{"compound": "BaZr(BO3)2", "space_group": "R-3", "method": "PET-OMAD, quasi-harmonic to first order, at constant pressure (on a structure that the potential relaxed and DFT didn't)", "heat capacity at constant pressure at 300 K by a learned potential [J/(mol K)]": 170}
{"compound": "CN2TaZr2", "space_group": "I4/mmm, tetragonal", "method": "PET-OMAD, quasi-harmonic to first order, at constant pressure (on a structure that the potential relaxed and DFT didn't)", "heat capacity at constant pressure at 300 K by a learned potential [J/(mol K)]": 116.4}
{"compound": "B4CZr3", "space_group": "R-3m, rhombohedral", "method": "a learned potential, quasi-harmonic to first order, at constant pressure, on a structure that the potential relaxed and DFT didn't", "heat capacity at constant pressure at 300 K by a learned potential [J/(mol K)]": 135.2}
{"compound": "thorium cobalt boride ThCoB4", "space_group": "Cmmm, orthorhombic", "method": "PET-MAD, quasi-harmonic to first order, at constant pressure, on a structure that the potential relaxed and DFT didn't", "heat capacity at constant pressure at 300 K by a learned potential [J/(mol K)]": 109.2}
{"compound": "CF2Sc2", "space_group": "R-3m, rhombohedral", "method": "a learned potential, quasi-harmonic to first order, at constant pressure, on a structure that the potential relaxed and DFT didn't", "heat capacity at constant pressure at 300 K by a learned potential [J/(mol K)]": 100.0}
{"compound": "intermetallic La4Pb3", "space_group": "I-43d, cubic", "method": "a learned potential, quasi-harmonic to first order, at constant pressure, on a structure that the potential relaxed and DFT didn't", "heat capacity at constant pressure at 300 K by a learned potential [J/(mol K)]": 174.3}
{"compound": "ScGa2", "space_group": "Imma", "method": "a learned potential, quasi-harmonic to first order, at constant pressure, on a structure that the potential relaxed and DFT didn't", "heat capacity at constant pressure at 300 K by a learned potential [J/(mol K)]": 72.6}
{"compound": "LuU4N5", "space_group": "I4/mmm", "method": "PET-OMat, quasi-harmonic to first order, at constant pressure (on a structure that the potential relaxed and DFT didn't)", "heat capacity at constant pressure at 300 K by a learned potential [J/(mol K)]": 217}
{"compound": "HfTiO4 (hafnium titanate)", "space_group": "P2/c, monoclinic", "method": "PET-OMAD, quasi-harmonic to first order, at constant pressure (on a structure that the potential relaxed and DFT didn't)", "heat capacity at constant pressure at 300 K by a learned potential [J/(mol K)]": 114.0}
{"compound": "barium lead germanide Ba8PbGe3", "space_group": "Pm, monoclinic", "method": "PET-OMAD, quasi-harmonic to first order, at constant pressure (on a structure that the potential relaxed and DFT didn't)", "heat capacity at constant pressure at 300 K by a learned potential [J/(mol K)]": 301}
{"compound": "yttrium rhodium boride YRhB4", "space_group": "Cmmm, orthorhombic", "method": "a learned potential, quasi-harmonic to first order, at constant pressure, on a structure that the potential relaxed and DFT didn't", "heat capacity at constant pressure at 300 K by a learned potential [J/(mol K)]": 102.6}
{"compound": "Heusler DyInPd2", "method": "a learned potential, quasi-harmonic to first order, at constant pressure, on a structure that the potential relaxed and DFT didn't", "heat capacity at constant pressure at 300 K by a learned potential [J/(mol K)]": 101.2}
{"compound": "CsOTe2Ti2", "space_group": "P4/mmm, tetragonal", "method": "a learned potential, quasi-harmonic to first order, at constant pressure, on a structure that the potential relaxed and DFT didn't", "heat capacity at constant pressure at 300 K by a learned potential [J/(mol K)]": 139.2}
{"compound": "Li4MgRh6Sb6", "space_group": "Im-3m", "method": "a learned potential, quasi-harmonic to first order, at constant pressure, on a structure that the potential relaxed and DFT didn't", "heat capacity at constant pressure at 300 K by a learned potential [J/(mol K)]": 405}
{"compound": "O12P3RbZr2", "space_group": "P2_13, cubic", "method": "a learned potential, quasi-harmonic to first order, at constant pressure, on a structure that the potential relaxed and DFT didn't", "heat capacity at constant pressure at 300 K by a learned potential [J/(mol K)]": 297}
{"compound": "LuVC2", "space_group": "P63/mmc", "method": "a learned potential, quasi-harmonic to first order, at constant pressure, on a structure that the potential relaxed and DFT didn't", "heat capacity at constant pressure at 300 K by a learned potential [J/(mol K)]": 73.6}
{"compound": "gadolinium cobalt oxide GdCoO3", "space_group": "R-3c, rhombohedral", "method": "a learned potential, quasi-harmonic to first order, at constant pressure, on a structure that the potential relaxed and DFT didn't", "heat capacity at constant pressure at 300 K by a learned potential [J/(mol K)]": 97.0}
{"compound": "potassium calcium magnesium fluoride K4CaMg3F12", "space_group": "Im-3m, cubic", "method": "a learned potential, quasi-harmonic to first order, at constant pressure, on a structure that the potential relaxed and DFT didn't", "heat capacity at constant pressure at 300 K by a learned potential [J/(mol K)]": 442}
{"compound": "B2MoO6", "space_group": "Pmn2_1, orthorhombic", "method": "PET-MAD, quasi-harmonic to first order, at constant pressure (on a structure that the potential relaxed and DFT didn't)", "heat capacity at constant pressure at 300 K by a learned potential [J/(mol K)]": 139.5}
{"compound": "intermetallic YSn", "space_group": "P6_3/mmc, hexagonal", "method": "a learned potential, quasi-harmonic to first order, at constant pressure, on a structure that the potential relaxed and DFT didn't", "heat capacity at constant pressure at 300 K by a learned potential [J/(mol K)]": 49.0}
{"compound": "intermetallic SrAu4Cd2", "space_group": "I4/mmm, tetragonal", "method": "a learned potential, quasi-harmonic to first order, at constant pressure, on a structure that the potential relaxed and DFT didn't", "heat capacity at constant pressure at 300 K by a learned potential [J/(mol K)]": 178.5}
{"compound": "chromium aluminum boride Cr8Al3B6", "space_group": "Cmmm, orthorhombic", "method": "a learned potential, quasi-harmonic to first order, at constant pressure, on a structure that the potential relaxed and DFT didn't", "heat capacity at constant pressure at 300 K by a learned potential [J/(mol K)]": 314}
{"compound": "lithium manganese zirconium bromide Li4MnZr2Br12", "space_group": "C2/m, monoclinic", "method": "a learned potential, quasi-harmonic to first order, at constant pressure, on a structure that the potential relaxed and DFT didn't", "heat capacity at constant pressure at 300 K by a learned potential [J/(mol K)]": 466}
{"compound": "LiTcO4", "space_group": "Fd-3m", "method": "a learned potential, quasi-harmonic to first order, at constant pressure, on a structure that the potential relaxed and DFT didn't", "heat capacity at constant pressure at 300 K by a learned potential [J/(mol K)]": 112.2}